Simulation summary

DFT-PBEsol gives LaPdSn (P6₃/mmc, no. 194) a lowest optical phonon at the zone centre (negative if imaginary) of 26.45 cm⁻¹.
DFT-r2SCAN gives Sr6Co(CN2)2N3 (P21212) a shear modulus of 28.2 GPa, a Young's modulus of 73.5 GPa, a Poisson ratio of 0.30, a density of 4.23 g/cm³, a hydrostatic bulk modulus of 62.5 GPa and a universal anisotropy index of 0.19.
HSE06, as a correction to r²SCAN+rVV10 predicts that the (0001) surface of Sr₅Nb₄O₁₅ (P3̄c1, no. 165) (atoms: as cut, against: water) has a surface ionisation energy by HSE06 of 4.55 eV and a surface electron affinity by HSE06 of 0.15 eV.
DFT-r2SCAN gives CuHg₂BS₄ (I4̄, no. 82) a mean electronic permittivity of 10.06.
r²SCAN+rVV10 predicts that Li₂ZrTeO₆ (R3, no. 146) has a density of 5.14 g/cm³, an energy above competing phases of -4 meV/atom and a cohesive energy of 5.24 eV/atom.
DFT-r2SCAN gives Sr₂ZrIrO₆ (Fm3̄m, no. 225) a states at Fermi level with spin-orbit coupling of 0.34 per eV per atom.
r²SCAN+rVV10 predicts that RaSe₂ (C2/c, no. 15) has a hole mass (at 6° from a) of 0.90 m_e, a hole mass (along b) of 2.4 m_e and a hole mass (at 6° from the normal to the ab plane) of 7.8 m_e.
DFT-r2SCAN predicts that ordered Hg₀.₇₅Zn₀.₂₅S₀.₂₅Te₀.₇₅ (R3m, no. 160) has a lowest optical phonon at the zone centre (negative if imaginary) of 15.00 cm⁻¹.
DFT-HSE06 gives TlAg₂MoCl₈ (P1̄, no. 2) a sizes of the largest moments within atomic spheres (Mo) of 2.07 μB.
DFT-r2SCAN predicts that Hf₂MnAu (P4/mmm, no. 123) has an interband ε2 (0.5 eV) of 91, an interband ε2 (0.75 eV) of 65, an interband ε2 (1 eV) of 41, an interband ε2 (1.25 eV) of 29, an interband ε2 (1.5 eV) of 22 and an interband ε2 (2 eV) of 12.
DFT-HSE06 predicts that Ba₄O₃F₂ (C2/m, no. 12) has an electronic permittivity of 2.88, a refractive index of 1.70, a birefringence of 0.096, a reflectance below the gap of 0.067 and an electronic polarisability of 19.4 Å³ per formula unit.
DFT-r2SCAN gives Ti₂MoMn₃ (P4/mmm, no. 123) an absorption of a small sphere in water (400 to 700 nm) of 7.2 μm²/μm³ and an absorption of a small sphere in water (700 to 1350 nm) of 3.7 μm²/μm³.